MnPd₃ in Fm3̄m by r²SCAN → CIELAB lightness 82, CIELAB a* 1, yellowness (b*) 1, C* value in CIELAB color space 1
Zn3BeSe4 in P-43m by r²SCAN → phonon thermal conductivity κph in the direction where it is highest, from the Boltzmann equation with r2SCAN at 300 K 15.97 W m⁻¹ K⁻¹
LaBi₃ in Cmcm by r²SCAN+rVV10 → bare conduction-electron plasma energy Ep 5.56 eV, minimum unscreened plasma energy over polarizations 4.14 eV, ħω of the lowest plasmon 13.44 eV, LSPR quality factor −ε′/ε″ (λ = 633 nm) 0.74, solar-weighted absorptance of an optically thick sample 29 %, visible light transmittance of a 10 nm film 28 %
AlInGa₂O₄F₄ in Amm2 by LDA → mixing enthalpy with respect to P3m1 AlGa₃O₄F₄ and P3m1 AlIn₃O₄F₄ 23.06 meV per atom
Ni₃Al₂ in P6₃/mmc by r²SCAN → interband contribution to ε2 at 0.5 eV 141, interband contribution to ε2 at 0.75 eV 67, interband contribution to ε2 at 1 eV 45, interband contribution to ε2 at 1.25 eV 40, interband contribution to ε2 at 1.5 eV 34, interband contribution to ε2 at 2 eV 19
arsenic dioxide in P1̄ by r²SCAN+rVV10 → effective mass of electrons in the layer plane 1.2 mₑ, density-of-states mass of conduction electrons 2.0 mₑ, effective density of states in the conduction band at 300 K 7e+19 per cm³, ΔE to next CB 0.52 eV, effective hole mass 2.4 mₑ, in-plane hole effective mass m*h,∥ 2.5 mₑ
La₂NiPd₄Ga₃ in P4̄m2 by r²SCAN → optical absorption per unit volume of a small spherical particle in water between 400 and 700 nm 24 μm²/μm³, optical absorption per unit volume of a small spherical particle in water between 700 and 1350 nm 5.0 μm²/μm³
Sc2MgH2 in I4/mmm by r²SCAN → ρλ along the worst axis 44.1 ×10⁻¹⁶ Ω m²
EuVO4 in I41/a, at 300 K by r²SCAN → κ_lat 6.3 W m⁻¹ K⁻¹, κ_lat without phonon-isotope scattering 6.3 W m⁻¹ K⁻¹, lattice thermal conductivity of a polycrystal with 100 nm grains 4.3 W m⁻¹ K⁻¹, lattice thermal diffusivity 2.5 mm²/s, constant-volume heat capacity 2.54 MJ/(m³ K), Cv-weighted anharmonic phonon linewidth as % of frequency 1.6
CuIn3Sb2Te2 in P-4m2, at 300 K by r²SCAN+rVV10 → κL,a 7.5 W m⁻¹ K⁻¹, LTC along the b-axis 7.5 W m⁻¹ K⁻¹, lattice thermal conductivity along the c axis 5.8 W m⁻¹ K⁻¹
trigonal antimony(III) iodide(101̄1), terminated by I over I and Sb, from the bulk band edges by r²SCAN+rVV10 → surface electron affinity χ 3.96 eV
amorphous Ag₁₀Ge₁₇S₇₃ by r²SCAN+rVV10 (remark: a learned potential made the glass; this method failed its lab check; its conductivities tend to be low) → Allen–Feldman (AF) thermal conductivity at T = 300 K 0.197 W m⁻¹ K⁻¹, α(300 K) 0.131 mm²/s
LaPd₈ in I4/mmm by r²SCAN → width of the photon-energy range with hyperbolic dispersion 0.00 eV, average imaginary part of the interband relative permittivity (800–2500 nm) 41
In₂GaAlS₄ in I4̄ by r²SCAN+rVV10 shifted to the HSE06 gap → computed E_onset − Eg 0.40 eV, energy at which direct absorption first reaches 10 per micrometre 2.62 eV, α_direct at λ = 589 nm 0.00 per μm, limiting efficiency of a 0.5-micrometre-thick solar cell based on the direct absorption spectrum 11.6 %
AgAu7In2Sn2 in I4/mmm by r²SCAN → width of the photon-energy range with hyperbolic dispersion 0.00 eV, average imaginary part of the interband relative permittivity (800–2500 nm) 63
SrZn₂ in P6₃/mmc by r²SCAN → ρλ along the worst axis 19.9 ×10⁻¹⁶ Ω m²
KMn₂(PO₄)₃ in P2₁3 by r²SCAN+U → maximum local magnetic moment 2.59 μ_B, volume magnetization μ0M 0.00 T, ferromagnetic stabilization energy relative to the lowest competing magnetic order -5 meV per magnetic atom
KCl₂ in Fm3̄m by OFR2 (remark: doubtful: it includes the strain energy of another functional's geometry) → energy relative to the C2/m phase 353.3 meV per atom
TlFe₂S₃(100) in P2₁/m, terminated by S over Tl by r²SCAN → outward displacement of the outermost S atoms relative to the slab centre -0.03 Å
Ca₂Ge₂Sb in P4/mbm by r²SCAN+rVV10 → mean Bader charge on calcium atoms 1.38 e, mean Bader charge on germanium atoms -1.08 e, mean Bader charge on antimony atoms -0.61 e
fergusonite erbium orthotantalate in C2/c by r²SCAN → one-dimensional rms displacement of Er atoms at 0 K 0.029 Å, one-dimensional rms displacement of Ta atoms at 0 K 0.027 Å, one-dimensional rms displacement of O atoms at 0 K 0.054 Å
Nb₂NiRuSn₂ in I4̄2d, Sb_Sn center, under the most favorable growth conditions for the defect by r²SCAN with HSE06 band edges (remark: further charges may be stable) → defect formation energy at mid-gap -0.18 eV
cubic Y2O3 in Ia-3, Hf on Y's site next to Si on Y's site by HSE → Eb (> 0 is attractive) for Fermi level at the host's own trapped hole's level -0.26 eV, Eb (> 0 is attractive) for EF = Ev + Eg/2 -0.09 eV, Eb (> 0 is attractive) for neutral pair from neutral constituents 1.38 eV
Sr₄GaTaO₈ in Cmmm by r²SCAN → phonon free energy Fph(50 K) 54 meV per atom, phonon free energy Fph(100 K) 52 meV per atom, phonon free energy Fph(200 K) 40 meV per atom, phonon free energy Fph(298 K) 19 meV per atom, phonon free energy Fph(600 K) -83 meV per atom, phonon free energy Fph(1000 K) -276 meV per atom
ZrMoS₄ in Pmmn, under uniaxial strain of +3.6% in the [100] direction, other dimensions fixed by SCAN → density of states within about 0.4 eV of the Fermi energy 0.565 states/eV per atom
Tl₂SBr₅Cl in I4mm by GGA-PBEsol → maximum phonon frequency at Γ (simulation cell) 311.2 cm⁻¹
LaOsAl4 in Pmma, +1.2% biaxial strain in the (010) plane by r²SCAN (remark: doubtful) → energy difference ΔE with respect to the unstrained lattice 2.679 meV per atom
Fd-3m La2Hf2O7(110) on R3m GeTe(11-20), fit 2 by r²SCAN+rVV10 → work of separation W_sep 0.499 J m-2, minimum distance across the interface d_min 1.86 Å, potential step due to the interface dipole -1.43 eV
SbAsTeSe₂ in R3m, hole transport by HSE06 + SOC → maximum S²σ/τ at 300 K 22 ×10¹⁰ W/(m K² s), maximum S²σ/τ at 600 K 51 ×10¹⁰ W/(m K² s)
ordered TiGe₀.₅Si₁.₅(130) in C222₁, terminated by Ti₂GeSi₃ over Ti₂GeSi₃ by r²SCAN → outward displacement of the outermost Si atoms relative to the slab centre -0.10 Å, outward displacement of the outermost Ti atoms relative to the slab centre -0.09 Å, outward displacement of the outermost Ge atoms relative to the slab centre 0.06 Å
CaHfAsP in R3m by r²SCAN → 3d-projected local density of states at the Fermi level per eV per calcium atom 0.074, 5d-projected local density of states at the Fermi level per eV per hafnium atom 0.15, 4s-projected local density of states at the Fermi level per eV per arsenic atom 0.001, 4p-projected local density of states at the Fermi level per eV per arsenic atom 0.098, 3p-projected local density of states at the Fermi level per eV per phosphorus atom 0.080
NaLiZn₂Cl₆ in C2/c by r²SCAN+rVV10 → energy above the hull (EAH) 14 meV per atom, energy of cohesion 3.10 eV per atom, density 2.77 g/cm^3